We ran r2SCAN on trigonal GaIn₂Sb₃ in P3m1 and found that its unit cell volume (12 atoms) is 397.7 Å³. When orthorhombic CdHgSBr in Cmmm is calculated with PBEsol, the unit cell volume is 850.6 Å³ and the number of formula units Z is 8. We ran LDA on BaSrAg2Sb2Se6 in Pm and found that its unit cell volume (12 atoms) is 306.2 Å³ and its volume per atom is 25.51 Å³. We ran r²SCAN+rVV10 on orthorhombic CuBi₂CsS₄ in Cmc2₁ and found that its unit cell volume (Z = 4) is 827.5 Å³. When trigonal Zn₂Ni₃Hf in P3̄m1 is calculated with r2SCAN, the unit cell volume is 155.3 Å³ and the number of atoms in the cell is 12. When Zr4TiC5 in R-3m is calculated with r2SCAN, the unit cell volume (hexagonal axes) is 375.0 Å³, the number of atoms in the cell is 30 and the volume per atom is 12.50 Å³. We ran r2SCAN on rhombohedral BiScSr₂O₆ in R3̄ and found that its unit cell volume (hexagonal axes) is 415.1 Å³, its number of atoms in the cell is 30 and its volume per atom is 13.84 Å³. We ran N12 on tetragonal Zn₂Cu₄Ca in I4/mmm and found that its unit cell volume is 205.6 Å³, its number of atoms in the cell is 14 and its volume per atom is 14.68 Å³. We ran r2SCAN on tetragonal Ga₃Fe₂Mn₄ in I4/mmm and found that its unit cell volume (Z = 2) is 244.1 Å³. When Pt2CuAl in P4/mmm is calculated with MACE-MPA-0 (machine-learned potential), the unit cell volume (4 atoms) is 56.36 Å³. When hexagonal NiHo₂As₂ in P6₃/mmc is calculated with PBE, the unit cell volume is 204.8 Å³ and the number of atoms in the cell is 10. When orthorhombic CoPt₆Fe₅ in Cmmm is calculated with PET-OMat-S (machine-learned potential), the unit cell volume (24 atoms) is 333.9 Å³. We ran PBEsol on orthorhombic PbGeSSe in Pmn2₁ and found that its unit cell volume is 191.0 Å³ and its number of formula units Z is 2. When orthorhombic TaTi₂Ge₃ in Cmmm is calculated with r2SCAN, the unit cell volume is 194.7 Å³ and the number of formula units Z is 2. When orthorhombic perovskite cadmium metastannate is calculated with r2SCAN, the unit cell volume (20 atoms) is 242.4 Å³ and the volume per atom is 12.12 Å³. We ran mBEEF on rhombohedral CaPb₂B₆O₁₂ in R3̄ and found that its unit cell volume (hexagonal axes) is 797.0 Å³ and its number of formula units Z is 3. When tetragonal Tl₂FrCl₃ in I4/mmm is calculated with r2SCAN, the unit cell volume (12 atoms) is 453.7 Å³. We ran PBE on MnRuAs in P-62m and found that its unit cell volume is 133.2 Å³ and its number of formula units Z is 3. When Sn3Pb5O12 in P1 is calculated with PBEsol, the unit cell volume (20 atoms) is 294.6 Å³ and the volume per atom is 14.73 Å³. We ran r2SCAN on monoclinic Sn₃Cu₃ZnSiP₈ in C2 and found that its unit cell volume (32 atoms) is 655.4 Å³. We ran r2SCAN on cubic InLiCs₂F₆ in Fm3̄m and found that its unit cell volume is 655.6 Å³, its number of formula units Z is 4 and its volume per atom is 16.39 Å³. When hexagonal AlZnNd in P6̄2m is calculated with PBEsol, the unit cell volume (9 atoms) is 186.3 Å³. When tetragonal Cu₆YSb in P4/mmm is calculated with PBEsol, the unit cell volume is 119.3 Å³ and the number of formula units Z is 1. When Mg3Sb2 in P-3m1 is calculated with rSCAN, the unit cell volume (5 atoms) is 131.0 Å³. We ran r2SCAN on orthorhombic neodymium oxyfluoride (NdOF) in Pnma and found that its unit cell volume (12 atoms) is 166.8 Å³. We ran PBEsol on monoclinic HgBH₅ in C2/c and found that its unit cell volume is 278.9 Å³ and its number of formula units Z is 4. When tetragonal PZT 50/50 (Pb₂ZrTiO₆) in P4/mmm is calculated with PBEsol, the unit cell volume (10 atoms) is 131.4 Å³. We ran PET-OMat-S (machine-learned potential) on layered RhLiO₂ and found that its unit cell volume (hexagonal axes, Z = 3) is 115.9 Å³ and its volume per atom is 9.656 Å³. We ran r2SCAN on trigonal ZnPbS₂ in P3m1 and found that its unit cell volume is 104.8 Å³ and its number of formula units Z is 1. When Ba2Au2Bi in Immm is calculated with r²SCAN+rVV10, the unit cell volume is 308.1 Å³ and the number of atoms in the cell is 10. We ran r2SCAN on tetragonal GaBe₂CuSe₄ in I4̄2m and found that its unit cell volume (Z = 2) is 311.0 Å³. When rhombohedral Ga₂Zn₂C₃ in R3m is calculated with optB88-vdW, the unit cell volume (hexagonal axes, Z = 3) is 269.5 Å³ and the volume per atom is 12.83 Å³.